Formula; Symmetry; System; Functional; Donor level below the CBM (DD-RSH-CAM) [eV]; Distance of the deepest charge transition level from the closer band edge, calculated with DD-RSH-CAM [eV]
Cd2 Se3 Zn1; Imm2; Pd interstitial; the study of a defect in DD-RSH-CAM (with r²SCAN+rVV10's lattice and size correction); 1.11; 1.11